## Mg2Pd4Pt2B (I4/mmm)
DFT (r2SCAN) results
calculated band gap with spin-orbit coupling: 0.00 eV

## a-Ge47Te22Se31 (at.%)
r2SCAN with HSE06's shift results
remark: a learned potential made the glass; this method failed a lab check: Tauc gap, between like materials
calculated Tauc gap: 0.660 eV

## Co3SnTe5 (P2/m)
DFT (r2SCAN) results
mean Bader charge (Co): 0.06 e
mean Bader charge (Sn): 0.46 e
mean Bader charge (Te): -0.13 e

## Cd5SnSe4Te2 (Pmm2)
DFT (PBEsol) results
energy of formation: -0.23 eV per atom

## ZrMnZn3Hg (R3m, no. 160), +1.6% uniaxial deformation along [0001]
DFT (PBEsol) results
lattice constant a: 4.999 Å
lattice constant c: 13.23 Å
density: 9.448 g/cm³
mean distance to the nearest neighbour: 2.647 Å
shortest distance from Hg to its first shell of neighbours: 2.614 Å
longest distance from Hg to its first shell of neighbours: 3.000 Å

## LaV0.375Sc0.625O3 (Pnma), random alloy
r2SCAN+U results
mean sizes of spin moments in atomic spheres (V): 1.50 μB

## La2Pd4InGe3 (P-4m2, no. 115)
DFT (r2SCAN) results
electrons per atom (filled shells, Ge 4p): 2.8
band centre from the Fermi level (filled shells, Ge 4p): -3.02 eV

## ScPdNiSi3 (C2/m, no. 12), point defect Ag_Pd, 1-in-8 replacement
hybrid DFT (HSE06) results
remark: doubtful: it includes the strain energy of another functional's geometry
substitution energy: 1.90 eV